Calculated properties

BrCl2Ga (space group #1)
functional: r2SCAN+D3(BJ)
cell volume V (Z = 2): 197.6 Å³

O6ReSr2W (space group #225)
functional: SevenNet-l3i5 (machine-learned potential)
cell volume V: 537.8 Å³
number of atoms in the cell: 40

Ba2O6TiZr (space group #123)
functional: DFT (LDA)
cell volume V: 133.5 Å³
number of atoms in the cell: 10

Cs2PbSnBr2Cl4 (space group I4/mmm)
functional: DFT-r2SCAN
cell volume V: 743.3 Å³
number of formula units Z: 2

NRa2 (space group #186)
functional: r2SCAN+rVV10
cell volume V: 228.5 Å³
number of atoms in the cell: 6

CoFe7 (space group #12)
functional: MACE-MPA-0 (machine-learned potential)
cell volume V (16 atoms): 189.3 Å³

face-centered cubic Pd
functional: DFT (LDA)
cell volume V: 56.71 Å³
number of atoms in the cell: 4

K2S3 (space group #36)
functional: DFT-PBEsol
cell volume V: 517.7 Å³
number of atoms in the cell: 20

AgIn3Ni2 (space group #65)
functional: DFT-r2SCAN
cell volume V: 225.2 Å³
number of formula units Z: 2

KNaH2O2 (space group Pm)
functional: PBE+D3
cell volume V (6 atoms): 78.09 Å³

BaIPPb (space group #25)
functional: vdW-DF-cx
cell volume V: 185.8 Å³
number of atoms in the cell: 4

Se2Si (space group #122)
functional: PET-OMAD-S+D3(BJ) (machine-learned potential)
remark: doubtful: it relaxed to a cell whose proportions differ from the given one's by over 8%
cell volume V: 277.9 Å³
number of atoms in the cell: 12

AuCuI2 (space group #122)
functional: r2SCAN+rVV10
cell volume V (Z = 4): 473.4 Å³

LaSbSn2 (space group #123)
functional: PET-OMat-S (machine-learned potential)
cell volume V: 112.6 Å³
number of atoms in the cell: 4

RuTeSe (space group Pmn21)
functional: r2SCAN+rVV10
cell volume V (6 atoms): 123.4 Å³
volume per atom: 20.56 Å³

AlAs4B3Ga4N4 (space group #156)
functional: PET-OMat-S (machine-learned potential)
cell volume V (Z = 1): 226.0 Å³

half-Heusler IrMnSb
functional: DFT-PBEsol
cell volume V: 219.3 Å³
number of atoms in the cell: 12

C4H7LiO6 (space group #14)
functional: r2SCAN+rVV10
cell volume V (72 atoms): 621.4 Å³

Nb3S7TaTe (space group #8)
functional: PBE+D3(BJ)
cell volume V: 472.2 Å³
number of atoms in the cell: 24
volume per atom: 19.68 Å³

AlGaSSe2 (space group #9)
functional: DFT (LDA)
cell volume V (20 atoms): 520.1 Å³
volume per atom: 26.00 Å³

GeMgSe2 (space group #166)
functional: PET-OMat-S (machine-learned potential)
cell volume V (hexagonal axes, Z = 3): 265.6 Å³

CdMg3S4 (space group #215)
functional: DFT-r2SCAN
cell volume V: 185.8 Å³
number of formula units Z: 1
volume per atom: 23.22 Å³

CSn15 (space group #38)
functional: DFT-PBE
cell volume V (Z = 2): 1074 Å³

BeCdGe2Bi4 (space group I-4)
functional: HISS
cell volume V: 490.4 Å³
number of atoms in the cell: 16